DFT results

Q: What does r²SCAN give for orthorhombic La2Zn3Si in Fmmm?
A: The unit cell volume (Z = 8) is 1091 Å³ and the volume per atom is 22.73 Å³.